Computed values

When orthorhombic VSr₃Br₈ [C222] is calculated with r2SCAN+U+rVV10, the d_NN(V–Br) is 2.66 angstrom and the d_NN(Sr–Br) is 2.98 angstrom. When rhombohedral AgB [R3̄m] is calculated with DFT (LDA) (remark: doubtful), the mean Fermi velocity ⟨v_F⟩ is 7.369 10⁵ m/s. We ran DFT-r2SCAN on the (110) face of CsCl-type PdYb (outermost layer PdYb, subsurface PdYb) and found that its surface relaxation Δz of the outer Pd atoms (relative to the slab center, outward positive) is -0.26 angstrom and its surface relaxation Δz of the outer Yb atoms (relative to the slab center, outward positive) is 0.06 angstrom. When orthorhombic InAg₂As [Pmm2] is calculated with r2SCAN+rVV10, the net spin moment is 0.00 μB/atom. We ran DFT-r2SCAN on hexagonal In₆Pt₄Ba [P6̄m2] and found that its dip position in the reflection spectrum is 400 nm and its reflectance at the dip is 41 %. When CaTl2I4 [C2/m] is calculated with DFT-PBEsol, the calculated E_g^dir is 2.672 eV. When the (001) face of orthorhombic BiSbSe₃ [Pnma] (outermost layer Se, subsurface Sb) is calculated with r2SCAN+rVV10, the azimuthally averaged tensile surface stress is 0.2 N/m. We ran r2SCAN+rVV10 on triclinic PbRb₂O₂ [P1̄] and found that its calculated band-gap energy is 2.13 eV. We ran DFT-HSE06 on tetragonal TaNa₃Se₄ [I4̄2m] and found that its calculated band-gap energy is 3.14 eV. When trigonal Al₂Nb₃Ti₃C₄ [P3m1] is calculated with DFT-PBEsol, the DOS within ~0.4 eV of E_F is 0.327 states/eV per atom, the Voigt–Reuss–Hill shear modulus is 135.2 GPa, the VRH Young's modulus is 328.6 GPa, the elastic tensor component C11 is 368.0 GPa, the elastic tensor component C12 is 98.46 GPa and the elastic tensor component C13 is 116.6 GPa. When ErBiO3 [R3c] is calculated with DFT-HSE06 (remark: 4f levels left out), the calculated band-gap energy is 4.44 eV. We ran DFT-r2SCAN on orthorhombic Rh₃Ru₂Ca₂B₄ [Fmmm] and found that its hyperbolic bandwidth is 0.00 eV and its mean imaginary part of the interband dielectric function from 800 to 2500 nm is 27. We ran DFT-r2SCAN on monoclinic LiAcC₂O₆ [C2/c] and found that its compression modulus is 91 GPa. When Ba2SrSbN [P4/mmm] is calculated with r2SCAN+rVV10, the interband imaginary permittivity ε″ at 0.5 eV is 0.76, the interband imaginary permittivity ε″ at 0.75 eV is 0.63, the interband imaginary permittivity ε″ at 1 eV is 1.6, the interband imaginary permittivity ε″ at 1.25 eV is 2.6, the interband imaginary permittivity ε″ at 1.5 eV is 3.8 and the interband imaginary permittivity ε″ at 2 eV is 5.1. Experiment gives GeTe (R3m) a cohesive energy of 589 kJ/mol (heats of formation), a density of 6.14 g/cm³ and a formation enthalpy of -7.8 kcal/mol, or -0.169 eV/atom (298 K). We ran r2SCAN+rVV10 on GeTe [Cmcm] and found that its formation energy relative to the convex hull is 83 meV per atom, its cohesive energy E_c is 3.27 eV per atom, its calculated density is 6.02 g/cm^3 and its heat of formation with spin-orbit effects included is 0.023 eV per atom. We ran r2SCAN+U+rVV10 on RbCoCl3 [P63/mmc] and found that its net spin moment is 0.00 μB/atom. When tetragonal AuPd₁₂Fe₃ [P4/mmm] is calculated with DFT-r2SCAN, the d_NN(Fe–Pd) is 2.67 angstrom, the distance between nearest palladium atoms is 2.71 angstrom and the d_NN(Pd–Au) is 2.75 angstrom. We ran DFT-r2SCAN on monoclinic In₂MgBa₈ [C2/m] and found that its modulus of rigidity (G) is 7.9 GPa, its E is 19.5 GPa, its Poisson coefficient is 0.24, its calculated density is 4.20 g/cm^3, its modulus of hydrostatic compression is 12.1 GPa and its universal anisotropy factor A_U is 0.63. We ran r2SCAN+rVV10 on tetragonal TcCs₂Cl₅F [I4mm] and found that its electron density-of-states effective mass is 15 m0, its N_c at 300 K is 1.5e+21 cm^-3, its CB1–CB2 separation within the CBM spin channel is 0.09 eV, its m_h* is 6.1 m0, its hole DOS mass m_dh is 6.1 m0 and its effective density of states for holes at T = 300 K is 3.8e+20 cm^-3. We ran HSE06 with spin–orbit coupling on hole carriers in monoclinic Rb₂OHBr [P2₁/m] and found that its maximum PF/τ at 300 K is 11 ×10¹⁰ W/(m K² s), its maximum PF/τ at 600 K is 12 ×10¹⁰ W/(m K² s) and its maximum PF/τ at 900 K is 9.5 ×10¹⁰ W/(m K² s). When orthorhombic Zn₅OsSc₆ [Cmmm] is calculated with DFT-r2SCAN, the formation energy is -0.45 eV per atom. We ran DFT-r2SCAN on trigonal AuMg₃ [P3̄c1] and found that its modulus of rigidity (G) is 34.1 GPa, its E is 86.8 GPa, its Poisson coefficient is 0.27, its calculated density is 5.63 g/cm^3, its modulus of hydrostatic compression is 64.2 GPa and its universal anisotropy factor A_U is 0.12. We ran r2SCAN+rVV10 on Pd(111) on TiO2(110) (rutile structure) and found that its interfacial separation is 1.82 angstrom. When hexagonal Ga₂Co₃Y [P6/mmm] is calculated with DFT-r2SCAN, the rms displacement of Y along c at 298 K is 0.101 angstrom, the r.m.s. amplitude of thermal vibration of Y transverse to the c-axis at T = 298 K is 0.078 angstrom, the rms displacement of Co along c at 298 K is 0.068 angstrom, the r.m.s. amplitude of thermal vibration of Co transverse to the c-axis at T = 298 K is 0.082 angstrom, the rms displacement of Ga along c at 298 K is 0.070 angstrom and the r.m.s. amplitude of thermal vibration of Ga transverse to the c-axis at T = 298 K is 0.085 angstrom.